Simulation summary

MgCd₃S₂Te₂ (#8) / TM / volume of the unit cell: 458.3 Å³ / number of atoms in the cell: 16
VCo₂Ge (vanadium cobalt germanide) (#225) / PET-OMat-S (machine-learned potential) / unit cell volume: 192.2 Å³ / number of atoms in the cell: 16
Ag₃TeS (#2) / r2SCAN meta-GGA / volume of the unit cell: 229.7 Å³ / number of atoms in the cell: 10
Nb3MoS7Se (P3m1) / GFN1-xTB (tight binding) / unit-cell volume (Z = 1): 200.8 Å³ / volume per atom: 16.73 Å³